Calculated properties

Formula  Symmetry  Case  Method  Result
La$_{4}$SI$_{5}$  C2/m  -  r2SCAN+rVV10  calculated E$_{gap}$ 0.00 eV
Ba3Sr  P-6m2  La substituting for Ba (next to 12 Ba), 1 in 27  r2SCAN+SOC  electronic density of states near the Fermi level (within about 0.4 eV) 1.690 states/eV per atom